Calculated properties

TlNO3-III [Pnma] by derived from a search for surface states (r2SCAN) (remark: may differ on a face or cut of like energy) → bulk bandgap retention at the surface with a semilocal functional 98 %